formula & system & functional & frequency below which phonons contribute 50% of κ$_L$ in 100 nm grains [cm^-1] & frequency below which phonons contribute 90% of κ$_L$ in 100 nm grains [cm^-1] \\
\hline
M'-type thulium tantalate & absolute temperature 600 K & r²SCAN & 84 & 477 \\